Calculated properties

When Cs2Sn2S3 [I213] is calculated with hybrid DFT (HSE06), the calculated band gap is 1.6 eV.
We ran HSE06@PBE on Li₃NbS₄ [P-43m] and found that its calculated band gap is 4.1 eV.
When Ni₂P₃S [P2₁] is calculated with hybrid DFT (HSE06), the calculated band gap is 0.0 eV.
We ran DFT (r2SCAN) on Na₃PdSb [P2₁3] and found that its calculated band gap is 0.0 eV.